TbInO3 (P63cm) by r2SCAN+rVV10 => cell volume V (30 atoms) 420.0 Å³
Al2 Si2 Y1 (P$\bar{3}$m1) by DFT-PBEsol => cell volume V (Z = 1) 97.97 Å³, volume per atom 19.59 Å³
Pt1 Y2 (Pnma) by DFT-PBEsol => cell volume V (Z = 4) 290.3 Å³, volume per atom 24.19 Å³
N5 Si1 W3 (P$\bar{6}$m2) by DFT-r2SCAN => cell volume V 89.64 Å³, number of atoms in the cell 9
Pb1 S1 Se1 Sn1 (Pmm2) by BEEF-vdW => cell volume V (Z = 2) 230.2 Å³
Al2 As3 In4 Sb3 (P3m1) by DFT-PBEsol => cell volume V 354.5 Å³, number of formula units Z 1, volume per atom 29.54 Å³
CaVP2Se6 (R3) by r2SCAN+rVV10 => cell volume V (hexagonal axes, 30 atoms) 738.9 Å³
delta-niobium mononitride by LAK (remark: doubtful: the pseudopotential, basis or grid may have caused an error) => cell volume V (8 atoms) 90.83 Å³
Cu2 V1 (Immm) by PET-OMat-S (machine-learned potential) => cell volume V 73.43 Å³, number of formula units Z 2
VNb2C (P63/mmc) by DFT (LDA) (remark: not the ground state; doubtful) => cell volume V 108.8 Å³, number of atoms in the cell 8
Mo1 Rh2 (P6$_{3}$/mmc) by DFT-r2SCAN => cell volume V 87.09 Å³, number of formula units Z 2
Ta2NbHfO8 (Pmmm) by DFT-PBEsol => cell volume V (12 atoms) 142.8 Å³
Be1 Cu1 Ir1 Li1 (F$\bar{4}$3m) by DFT-PBEsol => cell volume V (Z = 4) 170.6 Å³
rock-salt BaO (Fm-3m) by PET-OMat-S+D3(BJ) (machine-learned potential) => cell volume V (8 atoms) 172.8 Å³, volume per atom 21.60 Å³
strontium iron niobate (Sr$_{2}$FeNbO$_{6}$) (P4/mmm) by DFT-PBEsol => cell volume V (10 atoms) 122.2 Å³, volume per atom 12.22 Å³
At2 Cd1 (P4$_{2}$/nmc) by optB86b-vdW => cell volume V 261.3 Å³, number of formula units Z 2
Ni3AuSn6 (R-3m) by DFT-PBEsol => cell volume V (hexagonal axes, Z = 3) 586.6 Å³
ZnMo3Te4 (P-1) by r2SCANh => cell volume V (Z = 2) 397.6 Å³
As1 Cs1 Te2 (P2$_{1}$/c) by r2SCAN+rVV10 => cell volume V (16 atoms) 611.8 Å³
Al2 Ba1 O6 Ti1 (I$\bar{4}$2m) by MACE-MPA-0 (machine-learned potential) => cell volume V 222.0 Å³, number of atoms in the cell 20, volume per atom 11.10 Å³
Ag1 O5 P1 Zr1 (C2/c) by DFT-r2SCAN => cell volume V 425.9 Å³, number of atoms in the cell 32, volume per atom 13.31 Å³
Al9 Nb1 Ta2 (C2/m) by DFT-PBE => cell volume V 383.0 Å³, number of formula units Z 2, volume per atom 15.96 Å³
Pd1 Pt1 (P$\bar{6}$m2) by DFT (LDA) => cell volume V (2 atoms) 28.98 Å³
In8 Pd4 Sr1 (I4/mmm) by DFT-r2SCAN => cell volume V 541.1 Å³, number of formula units Z 2